DFT results

C6H4ClNO (space group P2_1, no. 4) (at a pressure of 0.5 GPa) was studied in r2SCAN+D4, where its me* equals 5.44 mₑ.

Within r2SCAN+U, AcUZrO6 (space group P-31c) is found to have a me* of 7.20 mₑ.

Ac2ScInO6 (space group P21/c) was studied in DFT (r2SCAN), where its me* equals 0.40 mₑ.

Rb2Ag2SrCl6 (space group C2/m) was studied in r2SCAN+rVV10, where its me* equals 0.49 mₑ.